Crystal & Symmetry & Method & Result \\
\hline
Bi4AsO4I & C2/m & DFT (PBEsol) & conventional cell volume 391.4 Å³; number of formula units Z 2; volume per atom 19.57 Å³ \\
β-HgS & F-43m & DFT (r2SCAN) & cell volume V (8 atoms) 209.4 Å³ \\
RbTl₂TcBr₈ & P2/m, monoclinic & r2SCAN+rVV10 & cell volume V (Z = 1) 395.0 Å³ \\
C₂H₇N₃O₂ & P-1, triclinic & rVV10 & volume of the conventional unit cell (Z = 2) 218.0 Å³ \\
Rb₃Mo₇S₁₄F₃ & P-1, triclinic & r2SCAN+rVV10 & volume of the unit cell 1120 Å³; number of atoms in the cell 54; volume per atom 20.75 Å³ \\
Be3In2O4 & Cmm2 & DFT (r2SCAN) & unit cell volume 1670 Å³; number of formula units Z 16 \\
ZrGeTe & P4/nmm, tetragonal & DFT (PBE) & volume of the conventional unit cell (6 atoms) 140.2 Å³ \\
stannite Cu2HgSiTe4 & I-42m & hybrid DFT (HSE06) & volume of the unit cell (16 atoms) 451.4 Å³ \\
OsO4 & C2/c & r2SCAN+rVV10 & cell volume V (20 atoms) 296.0 Å³ \\
Co₃Mo₂Al & P4/mmm, tetragonal & hybrid DFT (HSE06) & unit-cell volume 71.86 Å³; number of formula units Z 1 \\
KBiP2S6 & Pc & r2SCAN+rVV10 & conventional cell volume 469.0 Å³; number of atoms in the cell 20 \\
RaCd₂Sb₂ & P-3m1, trigonal & PET-MAD-S 1.6 (machine-learned potential) & unit cell volume 171.0 Å³; number of atoms in the cell 5 \\